Computed values

1. Fe2CoAl (F-43m): DFT-PBEsol current-weighted MFP at room temperature 15 nm, net majority-spin polarisation of the electric current 64 %